First-principles data

We ran PET-OMat-S+D3(BJ) (machine-learned potential) on CdZnS2 (P3m1) and found that its cell volume (4 atoms) is 88.92 Å³. When PtSbSn (No. 31) is calculated with r²SCAN, the volume of the unit cell is 141.3 Å³ and the number of formula units Z is 2. We ran MACE-MPA-0 (machine-learned potential) on MgNbO6Ta (No. 113) and found that its unit-cell volume (Z = 2) is 213.1 Å³. We ran MACE-MPA-0+D3(BJ) (machine-learned potential) on GaInSSe (No. 160) and found that its unit-cell volume (hexagonal axes) is 313.8 Å³ and its number of formula units Z is 3.